Calculated properties

intermetallic BaMgPd<sub>2</sub>Zn (I-4m2, no. 119) / r²SCAN+SOC / volume of the conventional unit cell: 220.0 Å³ / number of atoms in the cell: 10
intermetallic Ca<sub>2</sub>Ag<sub>2</sub>Hg (C2/m, no. 12) / r²SCAN+rVV10 / volume of the conventional unit cell: 478.0 Å³ / number of atoms in the cell: 20 / volume per atom: 23.90 Å³
nickel molybdenum rhenium sulfide (NiMo<sub>2</sub>Re<sub>2</sub>S<sub>8</sub>) (Imm2, no. 44) / DFT (r2SCAN) / volume of the conventional unit cell (26 atoms): 446.2 Å³
Tm2GeI2 (R-3m) / r²SCAN+rVV10 / volume of the conventional unit cell (hexagonal axes): 466.2 Å³ / number of atoms in the cell: 15
layered LCO / PET-OMat-S (machine-learned potential) / volume of the conventional unit cell (hexagonal axes, 12 atoms): 97.61 Å³
Cd3TeSe2 (P3m1) / r²SCAN+rVV10 / volume of the conventional unit cell: 182.4 Å³ / number of atoms in the cell: 6
WGaCN (P3m1, no. 156) / AM05 / volume of the conventional unit cell: 48.25 Å³ / number of atoms in the cell: 4
intermetallic W<sub>4</sub>Co<sub>8</sub>Ni<sub>3</sub>Pt (I4/mmm, no. 139) / MACE-MPA-0 (machine-learned potential) / volume of the conventional unit cell (32 atoms): 385.7 Å³
TiZrPbSrO<sub>6</sub> (Pmm2, no. 25) / MACE-MPA-0 (machine-learned potential) / volume of the conventional unit cell: 140.4 Å³ / number of formula units Z: 1 / volume per atom: 14.04 Å³
lithium strontium silver oxide (LiSr<sub>2</sub>AgO<sub>4</sub>) (P4/mmm, no. 123) / MACE-MPA-0+D3(BJ) (machine-learned potential) / volume of the conventional unit cell: 112.4 Å³ / number of atoms in the cell: 8
wurtzite MgO (P63mc) / DFT-PBEsol / volume of the conventional unit cell (4 atoms): 47.33 Å³ / volume per atom: 11.83 Å³
tetragonal barium tetrafluorostannate / DFT (r2SCAN) / volume of the conventional unit cell: 208.7 Å³ / number of atoms in the cell: 12
V2Sn (I4/mmm) / PET-OMat-S (machine-learned potential) / volume of the conventional unit cell: 95.79 Å³ / number of atoms in the cell: 6 / volume per atom: 15.96 Å³
HgHfF6 (R-3) / DFT (r2SCAN) / volume of the conventional unit cell (hexagonal axes, Z = 3): 390.5 Å³ / volume per atom: 16.27 Å³
PbSnZnSe3 (P3m1) / DFT-PBEsol / volume of the conventional unit cell: 183.7 Å³ / number of formula units Z: 1
calcium palladium gallium germanide (CaPd<sub>2</sub>GaGe) (P4/nmm, no. 129) / DFT (r2SCAN) / volume of the conventional unit cell: 187.2 Å³ / number of formula units Z: 2 / volume per atom: 18.72 Å³
Sn4SiGe5 (R3m) / GFN1-xTB (tight binding) / volume of the conventional unit cell (hexagonal axes): 817.8 Å³ / number of atoms in the cell: 30
magnesium pyrovanadate (C2/m, no. 12) / hybrid DFT (HSE06) / volume of the conventional unit cell: 265.1 Å³ / number of formula units Z: 2
SrTiF6 (Fm-3m) / hybrid DFT (HSE06) / volume of the conventional unit cell: 630.6 Å³ / number of formula units Z: 4
intermetallic FeNi<sub>9</sub>Al<sub>2</sub> (P-3m1, no. 164) / DFT (r2SCAN) / volume of the conventional unit cell (Z = 1): 131.2 Å³
ordered Ge<sub>0.2</sub>Si<sub>0.8</sub>C (I-4, no. 82) / GFN1-xTB (tight binding) / volume of the conventional unit cell (20 atoms): 229.2 Å³
Ga<sub>4</sub>Al<sub>2</sub>AsP<sub>5</sub> (P1, no. 1) / PET-MAD-S 1.6+D3(BJ) (machine-learned potential) / volume of the conventional unit cell: 245.6 Å³ / number of atoms in the cell: 12
titanium(IV) nitride (R-3m, no. 166) / LAK / volume of the conventional unit cell (hexagonal axes): 214.6 Å³ / number of atoms in the cell: 21 / volume per atom: 10.22 Å³
Sn<sub>4</sub>PbSeTe<sub>4</sub> (I4/mmm, no. 139) / DFT (r2SCAN) / volume of the conventional unit cell (Z = 2): 635.4 Å³
ScNi2 (Fd-3m) / DFT (r2SCAN) / volume of the conventional unit cell: 321.1 Å³ / number of formula units Z: 8
calcium nickel ruthenium arsenide (Ca<sub>2</sub>Ni<sub>3</sub>RuAs<sub>4</sub>) (P-4m2, no. 115) / DFT (r2SCAN) / volume of the conventional unit cell: 164.9 Å³ / number of atoms in the cell: 10
HgIn4Sb4S (R3m) / AM05 / volume of the conventional unit cell (hexagonal axes, Z = 3): 996.7 Å³ / volume per atom: 33.22 Å³
intermetallic MnCoPd<sub>3</sub>Ni<sub>3</sub> (P4mm, no. 99) / DFT-PBE / volume of the conventional unit cell (Z = 1): 104.1 Å³ / volume per atom: 13.01 Å³
intermetallic TiTa<sub>3</sub>Re<sub>4</sub> (R-3m, no. 166) / DFT (r2SCAN) / volume of the conventional unit cell (hexagonal axes, Z = 3): 381.6 Å³
intermetallic SrCaLa<sub>2</sub>Au (P4/mmm, no. 123) / MACE-MPA-0 (machine-learned potential) / volume of the conventional unit cell: 207.3 Å³ / number of formula units Z: 1
Mo2Al2C (P63/mmc) / BEEF-vdW / volume of the conventional unit cell: 146.6 Å³ / number of atoms in the cell: 10 / volume per atom: 14.66 Å³
Rh2CuPb (Fm-3m) / optB86b-vdW / volume of the conventional unit cell: 246.0 Å³ / number of formula units Z: 4 / volume per atom: 15.37 Å³